[r2SCAN] MnPtGa (space group P-6m2): imaginary part of the interband dielectric function at 0.5 eV = 11, imaginary part of the interband dielectric function at 0.75 eV = 36, imaginary part of the interband dielectric function at 1 eV = 24, imaginary part of the interband dielectric function at 1.25 eV = 12, imaginary part of the interband dielectric function at 1.5 eV = 11, imaginary part of the interband dielectric function at 2 eV = 15
[r2SCAN] Mg6GaAl (space group Amm2): imaginary part of the interband dielectric function at 3 eV = 4.4, imaginary part of the interband dielectric function at 5 eV = 0.78